A vacancy–Al defect pair (Va_Si–Al_Si) in silicon-I was studied in DFT-r2SCAN, where its (+/0) donor level above the valence band equals 0.03 eV, its (0/−) acceptor level above the valence band equals 0.29 eV and its (−/2−) double acceptor level above the valence band equals 0.68 eV.

A H–vacancy defect pair (H_i–Va_O) in Si2N2O (disilicon dinitride oxide) (Cmc21) was studied in PBE0 (remark: the atom fills the vacancy), where its (+/−) transition level above the valence band equals 4.14 eV.

A substitutional Li impurity at the Pb site (Li_Pb) in rock-salt lead telluride was studied in r2SCAN+rVV10 with HSE06 band edges, where its (0/−) acceptor level above the valence band equals 0.00 eV and its (0/−) acceptor level below the conduction band equals 1.15 eV.

An interstitial H atom (H_i) in La3ONS2 (C2/m) was studied in r2SCAN with HSE06 band edges, where its (+/−) transition level above the valence band equals 2.28 eV and its (+/−) transition level below the conduction band equals 0.65 eV.

Within r2SCAN+rVV10 with HSE06 band edges, a vacant Se site (Va_Se) in MgCd2Se2S (Cmc21) is found to have a (2+/0) transition level above the valence band of 1.19 eV and a (2+/0) transition level below the conduction band of 1.28 eV.

An O–Sb defect pair (O_i–Sb_Si) in zinc-blende Si0.5Ge0.5 (atomically ordered alloy) was studied in DFT-HSE06, where its (+/−) transition level above the valence band equals 1.02 eV and its (+/−) transition level below the conduction band equals 0.07 eV.

Within r2SCAN with HSE06 band edges, a substitutional O impurity at the P site (O_P) in β-ruthenium tetraphosphide (P-1) (Wyckoff position 2i (0.27, 0.43, 0.45)) is found to have a (+/0) donor level above the valence band of 1.07 eV, a (+/0) donor level below the conduction band of 0.85 eV, a (0/−) acceptor level above the valence band of 1.44 eV and a (0/−) acceptor level below the conduction band of 0.49 eV.

Interstitial Ge in LiAlGe (F-43m) was studied in DD-RSH-CAM (remark: further charges may be stable), where its (2+/+) double donor level above the valence band equals 0.31 eV, its (2+/+) double donor level below the conduction band equals 0.05 eV, its (+/0) donor level above the valence band equals 0.34 eV and its (+/0) donor level below the conduction band equals 0.01 eV.

A Ge–Ge defect pair (Ge_Ga–Ge_Ga) in monoclinic gallium oxide was studied in PBE0 (remark: at or just beyond a band edge in HSE06), where its (2+/0) transition level above the valence band equals 4.65 eV and its (2+/0) transition level below the conduction band equals 0.25 eV.

Within DFT-HSE06, Fe on Cu's site in La3CuGeS7 (P63) is found to have a (2+/+) double donor level above the valence band of 0.34 eV, a (2+/+) double donor level below the conduction band of 2.37 eV, a (+/0) donor level above the valence band of 1.96 eV and a (+/0) donor level below the conduction band of 0.75 eV.

A substitutional Ba impurity at the K site (Ba_K) in KCu2NbSe4 (Ama2) was studied in DFT-HSE06 (remark: further charges may be stable), where its (+/0) donor level above the valence band equals 2.06 eV and its (+/0) donor level below the conduction band equals 0.16 eV.

A substitutional N impurity at the Se site (N_Se) in BaLaAuSeS2 (Cmcm) was studied in r2SCAN+rVV10 with HSE06 band edges, where its (0/−) acceptor level above the valence band equals 0.65 eV and its (0/−) acceptor level below the conduction band equals 1.78 eV.